First-principles data

According to r2SCAN, the crystalline AlTi/amorphous HfO2 interface, with 4.5 interfacial O atoms per nm² (remark: a learned potential made the glass; this method failed its lab check) has an effective work function of 3.809 eV.